Compound	Space group	Functional	Cell volume V (Z = 1) [Å³]
Cu3PSb	P-6m2	PBEsol	92.19